r2SCAN and r2SCAN+rVV10 run on chalcopyrite GaAgSe2 finished: largest linear electro-optic coefficient = 4.27 pm/V, (n³r)_max = 91.9 pm/V, maximum n³r/ε with ε along the applied field = 8.80 pm/V
r2SCAN run on NbRhO4 [I4_1md] finished: largest linear electro-optic coefficient = 8.91 pm/V, (n³r)_max = 227 pm/V, maximum n³r/ε with ε along the applied field = 4.88 pm/V
r2SCAN run on alpha-CdP2 finished: largest linear electro-optic coefficient = 1.80 pm/V, (n³r)_max = 48.4 pm/V, maximum n³r/ε with ε along the applied field = 4.46 pm/V
r2SCAN run on Cu2AgPS4 [Pmn2_1] finished: largest linear electro-optic coefficient = 2.13 pm/V, (n³r)_max = 48.8 pm/V, maximum n³r/ε with ε along the applied field = 5.09 pm/V
r2SCAN run on Ca4LuO10B3 [Cm] finished: largest linear electro-optic coefficient = 1.99 pm/V, (n³r)_max = 10.8 pm/V, maximum n³r/ε with ε along the applied field = 1.00 pm/V
r2SCAN and r2SCAN+rVV10 run on HfP2S6 [R3] finished: largest linear electro-optic coefficient = 2.95 pm/V, (n³r)_max = 49.2 pm/V, maximum n³r/ε with ε along the applied field = 4.58 pm/V
r2SCAN and r2SCAN+rVV10 run on Ba5OSe4 [I4] finished: largest linear electro-optic coefficient = 7.06 pm/V, (n³r)_max = 72.2 pm/V, maximum n³r/ε with ε along the applied field = 2.24 pm/V
r2SCAN run on CsXeF7 [P213] finished: largest linear electro-optic coefficient = 1.50 pm/V, (n³r)_max = 5.69 pm/V, maximum n³r/ε with ε along the applied field = 0.87 pm/V, optical refractive index = 1.56
r2SCAN run on BeCdS2 [Pmc2_1] finished: largest linear electro-optic coefficient = 1.89 pm/V, (n³r)_max = 23.7 pm/V, maximum n³r/ε with ε along the applied field = 2.66 pm/V
r2SCAN and r2SCAN+rVV10 run on InYSe2 [R3m] finished: largest linear electro-optic coefficient = 9.12 pm/V, (n³r)_max = 220 pm/V, maximum n³r/ε with ε along the applied field = 9.10 pm/V
r2SCAN and r2SCAN+rVV10 run on Al2Cu2Te3S [C2] finished: largest linear electro-optic coefficient = 2.25 pm/V, (n³r)_max = 51.6 pm/V, maximum n³r/ε with ε along the applied field = 5.17 pm/V
r2SCAN run on MoNa3O3N [Pmn2_1] finished: largest linear electro-optic coefficient = 3.39 pm/V, (n³r)_max = 17.3 pm/V, maximum n³r/ε with ε along the applied field = 3.08 pm/V
r2SCAN and r2SCAN+rVV10 run on AlPSe2S2 [P222] finished: largest linear electro-optic coefficient = 0.64 pm/V, (n³r)_max = 5.40 pm/V, maximum n³r/ε with ε along the applied field = 0.89 pm/V
r2SCAN run on BiB3O6 [Pca21] finished: largest linear electro-optic coefficient = 7.89 pm/V, (n³r)_max = 69.9 pm/V, maximum n³r/ε with ε along the applied field = 2.61 pm/V
r2SCAN run on ZnBaB2O5 [C2] finished: largest linear electro-optic coefficient = 2.89 pm/V, (n³r)_max = 14.4 pm/V, maximum n³r/ε with ε along the applied field = 1.86 pm/V
r2SCAN run on LiBa4CuO10C2 [I-42m] finished: largest linear electro-optic coefficient = 3.84 pm/V, (n³r)_max = 26.1 pm/V, maximum n³r/ε with ε along the applied field = 1.31 pm/V
r2SCAN and r2SCAN+rVV10 run on TmAgTe2 [P-421m] finished: largest linear electro-optic coefficient = 1.17 pm/V, (n³r)_max = 35.3 pm/V, maximum n³r/ε with ε along the applied field = 1.97 pm/V
r2SCAN and r2SCAN+rVV10 run on SnO [Pca2_1] finished: largest linear electro-optic coefficient = 1.52 pm/V, (n³r)_max = 23.4 pm/V, maximum n³r/ε with ε along the applied field = 1.87 pm/V
r2SCAN and r2SCAN+rVV10 run on InAgGeS4 [I-4] finished: largest linear electro-optic coefficient = 5.53 pm/V, (n³r)_max = 76.4 pm/V, maximum n³r/ε with ε along the applied field = 8.65 pm/V
r2SCAN run on ZrHfO4 [I4_1md] finished: largest linear electro-optic coefficient = 0.03 pm/V, (n³r)_max = 0.34 pm/V, maximum n³r/ε with ε along the applied field = 0.02 pm/V
r2SCAN and r2SCAN+rVV10 run on Mg2TeS [R3m] finished: largest linear electro-optic coefficient = 0.79 pm/V, (n³r)_max = 7.61 pm/V, maximum n³r/ε with ε along the applied field = 1.08 pm/V
r2SCAN run on Ga2ZnS4 [P-42m] finished: largest linear electro-optic coefficient = 2.28 pm/V, (n³r)_max = 29.9 pm/V, maximum n³r/ε with ε along the applied field = 3.38 pm/V
r2SCAN and r2SCAN+rVV10 run on Hg2Mg3Se5 [I-4m2] finished: largest linear electro-optic coefficient = 7.72 pm/V, (n³r)_max = 120 pm/V, maximum n³r/ε with ε along the applied field = 10.5 pm/V
r2SCAN run on AlCaSiH [P3m1] finished: largest linear electro-optic coefficient = 8.87 pm/V, (n³r)_max = 315 pm/V, maximum n³r/ε with ε along the applied field = 15.0 pm/V
r2SCAN run on Cu2BiLaO2S2 [P4mm] finished: largest linear electro-optic coefficient = 20.3 pm/V, (n³r)_max = 498 pm/V, maximum n³r/ε with ε along the applied field = 12.4 pm/V
r2SCAN run on ZnSe [R3m] finished: largest linear electro-optic coefficient = 2.73 pm/V, (n³r)_max = 43.9 pm/V, maximum n³r/ε with ε along the applied field = 4.58 pm/V
r2SCAN run on ScRhTe [F-43m] finished: largest linear electro-optic coefficient = 6.34 pm/V, (n³r)_max = 371 pm/V, maximum n³r/ε with ε along the applied field = 18.3 pm/V, optical refractive index = 3.883
r2SCAN and r2SCAN+rVV10 run on Cd5Te4S [R3m] finished: largest linear electro-optic coefficient = 6.13 pm/V, (n³r)_max = 121 pm/V, maximum n³r/ε with ε along the applied field = 11.6 pm/V
r2SCAN run on Cu3VTe2Se2 [Cmm2] finished: largest linear electro-optic coefficient = 1.01 pm/V, (n³r)_max = 27.6 pm/V, maximum n³r/ε with ε along the applied field = 2.76 pm/V
r2SCAN run on LiSr3Be3B3O9F4 [R3m] finished: largest linear electro-optic coefficient = 0.90 pm/V, (n³r)_max = 3.60 pm/V, maximum n³r/ε with ε along the applied field = 0.49 pm/V
r2SCAN run on ZnBaO2 [Pna2_1] finished: largest linear electro-optic coefficient = 8.02 pm/V, (n³r)_max = 59.5 pm/V, maximum n³r/ε with ε along the applied field = 4.29 pm/V